DFT results

crystal	space group	system	functional	remark	result	lab value
CuZr5S10	P1	-	r²SCAN	-	elastic constant (C11) 137 GPa; elastic constant (C12) 16.9 GPa; elastic constant (C13) 26.5 GPa; elastic constant (C22) 51.4 GPa; elastic constant (C23) 35.6 GPa; elastic constant (C33) 93.5 GPa	-
Ba3P4	Fdd2	hole carriers	r2SCAN with spin–orbit coupling	The undoped crystal's own electrons and holes change the coefficient by 10 μV/K or more up to 10¹⁸ per cm³ at 600 K and up to 10¹⁹ at 900 K, and the second set's often at heavier doping and lower temperature too. Those values, of which some even have their sign reversed, hang on the gap, and on giving electrons and holes the same relaxation time. r2SCAN usually makes a gap too narrow. HSE06 gives these bands a gap of 1.09 eV	Seebeck coefficient at 600 K (doping 1e+18 per cm³) 574 μV/K; Seebeck coefficient at 600 K (doping 1e+19 per cm³) 411 μV/K; Seebeck coefficient at 600 K (doping 1e+20 per cm³) 230 μV/K; Seebeck coefficient at 600 K (doping 1e+21 per cm³) 114 μV/K	-
film of Ca (110) [Fm-3m] on Si2CN4 (100) [Aea2]	-	-	r2SCAN+rVV10	-	shortest distance across 2.30 Å; interface dipole -0.607 eV	-
Pd2CuGa	P4/mmm	-0.8% (001) biaxial strain	HSE06	-	volume 13.8 Å³/atom	-
CaMg2P2	P-3m1	at 600 K	r²SCAN	-	lattice thermal conductivity (a) 4.1 W/(m K); lattice thermal conductivity (b) 4.1 W/(m K); lattice thermal conductivity (c) 3.6 W/(m K)	-
ordered K2.5Na0.5S2O6Cl	P4/mnc	-	r2SCAN shifted to the HSE06 gap	-	onset of direct absorption at 1 per μm 7.13 eV; computed onset above band gap 0.01 eV; onset of direct absorption at 10 per μm 7.27 eV; direct absorption at 589 nm 0.00 per μm; efficiency of an ideal solar cell 0.5 μm thick by direct absorption 0.0 %	-
hafnium germanate	Cmmm	-3.6% (100) biaxial strain	HSE06	doubtful: two programs disagree under PBEsol	refractive index at 193 nm 2.254	-
CaY2ZrO6	R3	Y on Ca's site	r2SCAN with HSE06 band edges	-	unpaired electrons (charge +1) 0.00; unpaired electrons (charge 0) 1; unpaired electrons (charge -2) 1	-
Rb3KNa2Br6	C2/m	-	HSE06	-	computed least direct gap 5.39 eV; computed band gap with spin-orbit coupling 5.22 eV; computed least direct gap with spin-orbit coupling 5.22 eV	-
ordered VSe0.5S1.5	Pm	-	r2SCAN+rVV10	-	volume 18.3 Å³/atom	-
TiGeO4	P21/c	Ti-site Al	DD-RSH-CAM	further charges may be stable	transition level above valence band (0/-1) 1.05 eV; transition level below conduction band (0/-1) 3.18 eV	-
hexagonal gallium nitride	-	Ga-site Cd complexed with N-site P	HSE06	Cd_Ga–P_N can rearrange into a lower defect	binding energy (positive if they attract) (Fermi level at mid-gap) -0.18 eV; binding energy (positive if they attract) (Fermi level at the conduction band's bottom) -0.18 eV; binding energy (positive if they attract) (between neutral defects) 0.63 eV	-
C14H9Cl3N2	P-1	-	HSE06	-	computed least direct gap 4.42 eV; computed band gap with spin-orbit coupling 4.40 eV	-
TiNb2C3	C2/m	-	r²SCAN	-	spread of the superconducting gap over the Fermi surface in r2SCAN, with any correction for spin-orbit coupling 29 %; London penetration depth without defects in r2SCAN, with any correction for spin-orbit coupling 44 nm; coherence length without defects in r2SCAN, with any correction for spin-orbit coupling 66 nm; product of λ and the phonons' mean square energy in r2SCAN, with any correction for spin-orbit coupling 1351 meV²; logarithmic mean energy of the phonons that couple 33.1 meV	-
Pb2UTeO8	P21/c	T = 600 K	r²SCAN	-	lattice thermal conductivity 1.4 W/(m K); isotopically pure lattice thermal conductivity 1.4 W/(m K); lattice thermal conductivity in 100 nm grains 1.2 W/(m K); lattice thermal diffusivity 0.52 mm²/s; isochoric heat capacity 2.60 MJ/(m³ K); heat capacity weighted anharmonic linewidth percent of frequency 5.8	-
YCoC	Cmcm	-	PBEsol+DMFT at 600 K with a fixed double counting	-	magnetic ions' share of the states at the poorer edge of the gap by DMFT, taken as 0 if there is no gap or a wide band sets it 0.00 %	-
Be2SnPbPAs3	P1	-	HLE17	-	computed band gap 0.48 eV	-
C15H15NO4	P-1	-	r2SCAN+rVV10	-	electrons per atom (filled shells, N 2p) 3.6; band centre from the valence band top (filled shells, N 2p) -4.45 eV	-
Ge2SiS4	P21/c	interstitial Si	r2SCAN+rVV10 with HSE06 band edges	further charges may be stable	zero phonon line (hole capture at charge -2) 1.66 eV; relaxation energy (hole capture at charge -2) 0.37 eV; mean phonon energy (hole capture at charge -2) 23 meV; lower bound on the Huang Rhys factor (hole capture at charge -2) 15.8; classical barrier to nonradiative capture (hole capture at charge -2) 1.13 eV; emission peak if radiative (hole capture at charge -2) 1.29 eV	-
BiMg2RhO6	R3	-	r²SCAN	-	elastic constant (C11) 276 GPa; elastic constant (C12) 112 GPa; elastic constant (C13) 111 GPa; elastic constant (C33) 232 GPa; elastic constant (C44) 94.0 GPa; elastic constant (C14) -6.3 GPa	-
K3HSe2O8	C2/c	(20-1) surface, ending in half a plane of H over O	r²SCAN	-	surface energy 0.22 J/m2	-
gadolinium fluoride	Fm-3m	-	HSE06	-	computed band gap 7.83 eV	GdF3 (Pnma): band gap = 11.0 eV (film)
film of Al5C3N (0001) [P63/mmc] on Cu2O (111) [Pn-3m]	-	-	r2SCAN+rVV10	-	work of separation 1.53 J/m²; shortest distance across 1.86 Å; interface dipole -0.66 eV	-
CoPt5	P4/mmm	-	r²SCAN	-	shear modulus 80 GPa; Young's modulus 218 GPa	-
SrSc(PO4)2	C2/m	-	r²SCAN	-	magnetisation 0.070 T; spin polarisation at Fermi level -94 %	-
CoPdP	P4/nmm	neutral Pd vacancy, Pd-rich growth conditions	r²SCAN	-	unrelaxed formation energy 1.08 eV; change of net moment 0.0 μB	-
K2Co3O6	C2	-	HSE06	-	computed least direct gap 2.88 eV	-
CsLaZnTe3	Cmcm	-	r2SCAN+rVV10	-	energy above hull 0.0 meV/atom; cohesive energy 3.72 eV/atom; density 5.22 g/cm³; formation energy with spin-orbit coupling -1.348 eV/atom	density = 5.248 g/cm³ (orthorhombic, 153 K, calculated from X-ray cell)
NiPtO4	Cmmm	-	r2SCAN+U	-	resistivity times mean free path along worst axis 779 ×10⁻¹⁶ Ω m²	-
PdAu5Ag4	Cmmm	-	HSEsol	-	volume 16.6 Å³/atom	-
SrZrO2S	P4mm	-	r²SCAN	-	mean electron effective mass 0.55 m_e	-
La4In3Ga	P4/mmm	-	r²SCAN	-	field gradient Vzz (Ga) 0.33 ×10²¹ V/m²; field gradient's asymmetry (Ga) 0.00; quadrupole coupling size (Ga) 1.35 MHz; highest NQR line (Ga) 0.675 MHz	-